First-principles data

| Compound | Symmetry | Case | Method | Result | expt. |
|---|---|---|---|---|---|
| YMgCu | P-62m | - | DFT-r2SCAN | E_above_hull 1 meV atom⁻¹; cohesive energy Ec 3.45 eV per atom; Fermi-level density of states 0.77 per eV per atom; unenhanced Sommerfeld coefficient γ 5.43 mJ/(mol K²); mass per unit volume 4.59 g/cm^3 | - |
| CuAuIn4 | P4/mmm | - | PET-OMAD-S (machine-learned potential) | average linear thermal expansion coefficient at 300 K 20.50 ×10⁻⁶ K⁻¹; mean Gruneisen parameter ⟨γ⟩ (300 K) 2.182; molar heat capacity at constant pressure and 300 K 152.10 J/(mol K); 298.15 K entropy 269.34 J/(mol K) | - |
| Zn2Pt2SnO8 | Pnnm, orthorhombic | - | r2SCAN, harmonic | first phonon band gap edge ratio from r2SCAN (upper/lower, 1 when there is no gap) 1.17; phonon zero-point energy computed with the r2SCAN functional 70.3 meV atom⁻¹; vibrational entropy S_vib at 298 K (r2SCAN) 244 J/(mol K) | - |
| Ce2Tc2Si2C | C2/m, monoclinic | - | DFT-r2SCAN | E_above_hull 0.0 meV atom⁻¹; cohesive energy Ec 6.03 eV per atom; Fermi-level density of states 0.77 per eV per atom; unenhanced Sommerfeld coefficient γ 12.67 mJ/(mol K²); mass per unit volume 7.02 g/cm^3 | - |
| Sc4Rh2CuZn | R-3m, rhombohedral | - | DFT-r2SCAN | E_above_hull 29 meV atom⁻¹; cohesive energy Ec 4.72 eV per atom; Fermi-level density of states 0.61 per eV per atom; unenhanced Sommerfeld coefficient γ 11.44 mJ/(mol K²); mass per unit volume 6.23 g/cm^3 | - |
| La2CoNi | Amm2 | - | DFT-r2SCAN | E_above_hull 89 meV atom⁻¹; cohesive energy Ec 4.39 eV per atom; Fermi-level density of states 0.66 per eV per atom; unenhanced Sommerfeld coefficient γ 6.24 mJ/(mol K²); mass per unit volume 6.81 g/cm^3 | - |
| Sc6CuSn2 | P-62m, hexagonal | - | DFT-r2SCAN | E_above_hull 27 meV atom⁻¹; cohesive energy Ec 4.33 eV per atom; Fermi-level density of states 0.63 per eV per atom; unenhanced Sommerfeld coefficient γ 13.50 mJ/(mol K²); mass per unit volume 4.69 g/cm^3; DFT+SOC formation energy -0.490 eV per atom | - |
| LaRu2SiAs | I4mm | - | PBEsol+DMFT | Sommerfeld coefficient γ 4.970 mJ/(mol K²) | - |
| Ca2PdCu | Fm-3m, cubic | - | DFT-r2SCAN | E_above_hull 93 meV atom⁻¹; cohesive energy Ec 3.38 eV per atom; Fermi-level density of states 0.52 per eV per atom; unenhanced Sommerfeld coefficient γ 4.84 mJ/(mol K²); mass per unit volume 4.76 g/cm^3 | - |
| Ca2OsH6 | Fm-3m, cubic | - | DFT-r2SCAN | heat capacity at constant volume (50 K) 19.8 J/(mol K); heat capacity at constant volume (100 K) 48.6 J/(mol K); heat capacity at constant volume (200 K) 81.9 J/(mol K); heat capacity at constant volume (298 K) 109.8 J/(mol K); heat capacity at constant volume (600 K) 162.9 J/(mol K); heat capacity at constant volume (1000 K) 193.5 J/(mol K) | - |
| Sc3SiSe2 | C2/c | - | DFT-r2SCAN | phonon entropy Sph(50 K) 11.4 J/(mol K); phonon entropy Sph(100 K) 49.8 J/(mol K); phonon entropy Sph(200 K) 123.6 J/(mol K); phonon entropy Sph(298 K) 176.4 J/(mol K); phonon entropy Sph(600 K) 276.0 J/(mol K); phonon entropy Sph(1000 K) 351.6 J/(mol K) | - |
| Pt8Al | I4/mmm, tetragonal | - | DFT-r2SCAN | E_above_hull 0.0 meV atom⁻¹; cohesive energy Ec 5.79 eV per atom; Fermi-level density of states 0.96 per eV per atom; unenhanced Sommerfeld coefficient γ 20.34 mJ/(mol K²); mass per unit volume 19.49 g/cm^3; DFT+SOC formation energy -0.327 eV per atom | - |
| Cs2PdAs2 | Cmcm, orthorhombic | - | r2SCAN+rVV10 | phonon entropy Sph(50 K) 56.5 J/(mol K); phonon entropy Sph(100 K) 117.0 J/(mol K); phonon entropy Sph(200 K) 193.5 J/(mol K); phonon entropy Sph(298 K) 241.0 J/(mol K); phonon entropy Sph(600 K) 327.0 J/(mol K); phonon entropy Sph(1000 K) 390.5 J/(mol K) | - |
| Sr3CuAu3 | C2/m | - | DFT-r2SCAN | E_above_hull 40 meV atom⁻¹; cohesive energy Ec 3.46 eV per atom; Fermi-level density of states 0.52 per eV per atom; unenhanced Sommerfeld coefficient γ 8.61 mJ/(mol K²); mass per unit volume 8.03 g/cm^3; DFT+SOC formation energy -0.665 eV per atom | - |
| Al3O3(PO4) | R3m, rhombohedral | - | r2SCAN, harmonic | first phonon band gap edge ratio from r2SCAN (upper/lower, 1 when there is no gap) 1.14; phonon zero-point energy computed with the r2SCAN functional 97.9 meV atom⁻¹; vibrational entropy S_vib at 298 K (r2SCAN) 136 J/(mol K) | - |
| NiCoS4 | P2_1/c, monoclinic | - | DFT-r2SCAN | E_above_hull 7 meV atom⁻¹; cohesive energy Ec 3.97 eV per atom; Fermi-level density of states 0.16 per eV per atom; unenhanced Sommerfeld coefficient γ 2.28 mJ/(mol K²); mass per unit volume 4.63 g/cm^3 | - |
| CsVF4 | P2/c, monoclinic | - | r2SCAN+U | heat capacity at constant volume (50 K) 39.0 J/(mol K); heat capacity at constant volume (100 K) 74.4 J/(mol K); heat capacity at constant volume (200 K) 111.6 J/(mol K); heat capacity at constant volume (298 K) 128.4 J/(mol K); heat capacity at constant volume (600 K) 143.4 J/(mol K); heat capacity at constant volume (1000 K) 147.6 J/(mol K) | - |
| TiRuAl2 | P4/mmm | - | DFT-r2SCAN | wavenumber of the lowest-lying optical phonon at the Brillouin zone centre (negative if imaginary) 182.4 cm-1; average linear thermal expansion coefficient at 300 K 7.292 ×10⁻⁶ K⁻¹; mean Gruneisen parameter ⟨γ⟩ (300 K) 1.301; molar heat capacity at constant pressure and 300 K 91.20 J/(mol K); 298.15 K entropy 100.04 J/(mol K) | - |
| In2Te5 | I4/m, tetragonal | - | DFT-r2SCAN | 298.15 K entropy 332.78 J/(mol K) | - |
| HfV2O7 | Pa-3, cubic | - | DFT-r2SCAN | phonon entropy Sph(50 K) 27 J/(mol K); phonon entropy Sph(100 K) 70 J/(mol K); phonon entropy Sph(200 K) 154 J/(mol K); phonon entropy Sph(298 K) 221 J/(mol K); phonon entropy Sph(600 K) 366 J/(mol K); phonon entropy Sph(1000 K) 485 J/(mol K) | - |
| Cu4(SO4)Te | P1, triclinic | - | PET-OMat, harmonic, at constant volume, on a structure that the potential relaxed and DFT didn't | harmonic phonon heat capacity at 298 K calculated with a machine-learned potential 199 J/(mol K) | - |
| scheelite-type LuVO4 | I4_1/a, tetragonal | - | DFT-r2SCAN | wavenumber of the lowest-lying optical phonon at the Brillouin zone centre (negative if imaginary) 110.8 cm-1; average linear thermal expansion coefficient at 300 K 6.161 ×10⁻⁶ K⁻¹; mean Gruneisen parameter ⟨γ⟩ (300 K) 1.135; molar heat capacity at constant pressure and 300 K 110.94 J/(mol K); 298.15 K entropy 111.60 J/(mol K) | LuVO4 (zircon, I41/amd): linear thermal expansion coefficient = 6.34 10⁻⁶/K (298 to 1273 K, average over axes, high-temperature XRD) |
| Zr2TiNiPd3As4 | Pm | - | DFT-r2SCAN | E_above_hull 19 meV atom⁻¹; cohesive energy Ec 4.90 eV per atom; Fermi-level density of states 0.12 per eV per atom; unenhanced Sommerfeld coefficient γ 3.1 mJ/(mol K²); mass per unit volume 7.98 g/cm^3 | - |
| MgRuNi2C | P4/mmm, tetragonal | - | PBEsol+DMFT | Sommerfeld coefficient γ 2.690 mJ/(mol K²) | - |
| Y6BiSb2Se3 | C2/m, monoclinic | - | r2SCAN+rVV10 | E_above_hull 13 meV atom⁻¹; cohesive energy Ec 5.20 eV per atom; Fermi-level density of states 0.39 per eV per atom; unenhanced Sommerfeld coefficient γ 10.9 mJ/(mol K²); mass per unit volume 6.32 g/cm^3; DFT+SOC formation energy -1.670 eV per atom | - |
| MgZrCu | P-62m, hexagonal | - | DFT-r2SCAN | E_above_hull 78 meV atom⁻¹; cohesive energy Ec 3.82 eV per atom; Fermi-level density of states 0.78 per eV per atom; unenhanced Sommerfeld coefficient γ 5.49 mJ/(mol K²); mass per unit volume 5.46 g/cm^3 | - |
| La3IrAg | P-1, triclinic | - | DFT-r2SCAN | E_above_hull 38 meV atom⁻¹; cohesive energy Ec 4.85 eV per atom; Fermi-level density of states 0.88 per eV per atom; unenhanced Sommerfeld coefficient γ 10.40 mJ/(mol K²); mass per unit volume 8.04 g/cm^3; DFT+SOC formation energy -0.478 eV per atom | - |
| MgCoAu2B | P4/mmm, tetragonal | on the lattice of MgCoCu2B | PBEsol+DMFT | Sommerfeld coefficient γ 11.595 mJ/(mol K²) | - |
| β′-TaRu | - | at 12 GPa | PBEsol+DMFT | Sommerfeld coefficient γ 4.738 mJ/(mol K²) | - |
| NiCuSb2 | P-3m1 | - | DFT-PBEsol | wavenumber of the lowest-lying optical phonon at the Brillouin zone centre (negative if imaginary) 116.8 cm-1; average linear thermal expansion coefficient at 300 K 13.37 ×10⁻⁶ K⁻¹; CTE perpendicular to c at 300 K 12.19 ×10⁻⁶ K⁻¹; c-axis coefficient of thermal expansion (CTE) at 300 K 15.71 ×10⁻⁶ K⁻¹; mean Gruneisen parameter ⟨γ⟩ (300 K) 1.942; molar heat capacity at constant pressure and 300 K 99.12 J/(mol K) | - |
| Nd3Si2O8Cl | C2/c | - | DFT-r2SCAN | phonon entropy Sph(50 K) 24 J/(mol K); phonon entropy Sph(100 K) 81 J/(mol K); phonon entropy Sph(200 K) 193 J/(mol K); phonon entropy Sph(298 K) 286 J/(mol K); phonon entropy Sph(600 K) 487 J/(mol K); phonon entropy Sph(1000 K) 654 J/(mol K) | - |
| Ru2Si | Fm-3m, cubic | - | PBEsol+DMFT | Sommerfeld coefficient γ 9.804 mJ/(mol K²) | - |